γ-TeO2, hole transport; HSE06 + SOC; thermopower at 600 K for a doping level of 1e+18 cm⁻³ 755 uV/K; thermopower at 600 K for a doping level of 1e+19 cm⁻³ 557 uV/K; thermopower at 600 K for a doping level of 1e+20 cm⁻³ 359 uV/K; thermopower at 600 K for a doping level of 1e+21 cm⁻³ 165 uV/K
Pu2OBr8 in Immm; r2SCAN+rVV10; Pu 6d orbital occupancy per atom 1.8; occupied Pu 6d band center relative to the valence band maximum -2.47 eV; Pu 5f orbital occupancy per atom 4.9; occupied Pu 5f band center relative to the valence band maximum -1.42 eV; O 2p orbital occupancy per atom 4.4; occupied O 2p band center relative to the valence band maximum -3.58 eV
MgZrPd4Zn2 in P4/mmm; DFT (r2SCAN); Drude plasma energy ħΩ_p 5.31 eV; Fermi-surface rms average of vF 6.11 ×10⁵ m/s; ρλ 11.7 ×10⁻¹⁶ Ω m²; plasma frequency along the direction where it is lowest 3.94 eV; plasma frequency along the direction where it is highest 5.88 eV; product of resistivity and electron mean free path along the most favourable axis 9.61 ×10⁻¹⁶ Ω m²
alpha-PbAlO(BO3); r2SCAN0, Reuss's bound, as under hydrostatic pressure; K0 86 GPa